A (110) slab of double perovskite Ba2ScNbO6 (space group Fm-3m) (top layer half a layer of O, then half a layer of O and Ba2ScNbO2) was studied in r²SCAN, where its outward relaxation of surface O atoms relative to the slab center equals -0.39 Å.
Within r²SCAN, the (101) surface of Li2TaO3 (space group Immm) (ending in half a plane of TaO over LiO) is found to have an outward relaxation of surface Ta atoms relative to the slab center of -0.27 Å and an outward relaxation of surface O atoms relative to the slab center of -0.09 Å.